{"compound": "InGa₂AlAs₄", "space_group": "Pmm2", "method": "r²SCAN", "unit cell volume [Å³]": 193.0, "number of formula units Z": 1, "volume per atom [Å³]": 24.13}
{"compound": "MgAl₂Te₂S₂", "space_group": "P3̄m1", "method": "r2SCAN+rVV10", "unit cell volume [Å³]": 182.5, "number of atoms in the cell": 7, "volume per atom [Å³]": 26.07}